Computed values

| Formula | Method | Remark | Result |
|---|---|---|---|
| amorphous Si0.73Al0.27O1.333N0.354 | r2SCAN+rVV10 | a learned potential made the glass | isochoric specific heat capacity from harmonic phonons at 500 K 0.977 J/g·K; isochoric specific heat capacity from harmonic phonons at 600 K 1.04 J/g·K |
| amorphous Mo60B40 | DFT-r2SCAN | a learned potential made the glass | isochoric specific heat capacity from harmonic phonons at 100 K 0.153 J/g·K; isochoric specific heat capacity from harmonic phonons at 150 K 0.220 J/g·K; isochoric specific heat capacity from harmonic phonons at 200 K 0.266 J/g·K; isochoric specific heat capacity from harmonic phonons at 250 K 0.299 J/g·K; isochoric specific heat capacity from harmonic phonons at 300 K 0.322 J/g·K; isochoric specific heat capacity from harmonic phonons at 400 K 0.351 J/g·K |